Simulation summary

With r²SCAN, we obtain for Sc2NiPt2Cu (Ibam) an E_hull of 59 meV per atom, an E_coh per atom of 5.49 eV/atom, a N(EF) of 0.45 per eV per atom, a γ_bare of 6.36 mJ/(mol K²), a calculated density of 10.24 g/cc and an E_form (SOC) of -0.812 eV/atom.
With PBEsol+DMFT, we obtain for hcp Ti (applied [11-20]–[1-100] shear of +3%) an electronic heat capacity coefficient of 2.855 mJ/(mol K²). When unstrained Ti (P63/mmc) is measured, the Sommerfeld coefficient is 3.35 mJ/(mol K²) (normal state, low-temperature heat capacity).
Calculations on CaIn2P2 (R-3m) with r2SCAN+rVV10 yield a vibrational entropy at 50 K of 18.5 J/(mol K), a vibrational entropy at 100 K of 55.5 J/(mol K), a vibrational entropy at 200 K of 118.5 J/(mol K), a vibrational entropy at 298 K of 163.0 J/(mol K), a vibrational entropy at 600 K of 246.5 J/(mol K) and a vibrational entropy at 1000 K of 309.5 J/(mol K).
Calculations on VWTi2C4 (R-3m) with PBEsol+DMFT yield an electronic heat capacity coefficient of 7.768 mJ/(mol K²).
With r²SCAN, we obtain for CuSn in which Au and Zn respectively replace 2 of 10 Cu and 5 of 10 Sn atoms (remark: it fails the test of stability) a volume change relative to the constituent elements of 0.222 %, a formation energy of -0.00815 eV/atom and an energy above competing phases of 0.103 eV/atom.
Calculations on FeVO4·H2O (P-1) with r2SCAN+U yield a constant-volume heat capacity at 50 K of 18.9 J/(mol K), a constant-volume heat capacity at 100 K of 57.6 J/(mol K), a constant-volume heat capacity at 200 K of 114.3 J/(mol K), a constant-volume heat capacity at 298 K of 145.8 J/(mol K), a constant-volume heat capacity at 600 K of 184.5 J/(mol K) and a constant-volume heat capacity at 1000 K of 200.7 J/(mol K).
With r2SCAN+rVV10, we obtain for Cs2CdBr4 (Pnma) a vibrational entropy at 50 K of 119.0 J/(mol K), a vibrational entropy at 100 K of 214.9 J/(mol K), a vibrational entropy at 200 K of 327.6 J/(mol K), a vibrational entropy at 298 K of 395.5 J/(mol K), a vibrational entropy at 600 K of 516.6 J/(mol K) and a vibrational entropy at 1000 K of 605.5 J/(mol K).
Calculations on FePd4In (C2/m) with r²SCAN yield an E_hull of 75 meV per atom, an E_coh per atom of 4.21 eV/atom, a N(EF) of 0.53 per eV per atom, a γ_bare of 7.56 mJ/(mol K²) and a calculated density of 10.76 g/cc.
With r²SCAN, we obtain for Dy2Ni2Al (Immm) an E_hull of 0.0 meV per atom, a N(EF) of 0.56 per eV per atom, a γ_bare of 6.60 mJ/(mol K²) and a calculated density of 8.48 g/cc.
With r²SCAN, we obtain for Ba12Sr3In (P4/mmm) an E_hull of 42 meV per atom, an E_coh per atom of 2.08 eV/atom, a N(EF) of 0.54 per eV per atom, a γ_bare of 20.3 mJ/(mol K²) and a calculated density of 3.53 g/cc.
Calculations on Y3NiSi3 (Imm2) with r²SCAN yield an E_hull of 52 meV per atom, an E_coh per atom of 5.28 eV/atom, a N(EF) of 0.53 per eV per atom, a γ_bare of 8.75 mJ/(mol K²) and a calculated density of 4.77 g/cc.
With r²SCAN, we obtain for LaRhCu (Imma) an E_hull of 60 meV per atom, an E_coh per atom of 4.92 eV/atom, a N(EF) of 0.40 per eV per atom, a γ_bare of 2.79 mJ/(mol K²) and a calculated density of 9.23 g/cc.
Calculations on WMn2 (P63/mmc) with r²SCAN yield an E_hull of 104 meV per atom, an E_coh per atom of 4.70 eV/atom, a N(EF) of 0.68 per eV per atom, a γ_bare of 4.80 mJ/(mol K²), a calculated density of 12.35 g/cc and an E_form (SOC) of 0.110 eV/atom.
Calculations on Ca4InGe (C2/c) with r²SCAN yield an E_hull of 65 meV per atom, an E_coh per atom of 2.97 eV/atom, a N(EF) of 0.22 per eV per atom, a γ_bare of 3.12 mJ/(mol K²) and a calculated density of 3.07 g/cc.
Calculations on Mg4IrPd3 (P4/mmm) with r²SCAN yield an E_hull of 8 meV per atom, an E_coh per atom of 3.92 eV/atom, a N(EF) of 0.27 per eV per atom, a γ_bare of 5.12 mJ/(mol K²), a calculated density of 8.20 g/cc and an E_form (SOC) of -0.628 eV/atom.
Calculations on La2Ni3 (Cmce) with r²SCAN yield an E_hull of 3 meV per atom, an E_coh per atom of 4.63 eV/atom, a N(EF) of 0.84 per eV per atom, a γ_bare of 9.90 mJ/(mol K²) and a calculated density of 7.95 g/cc.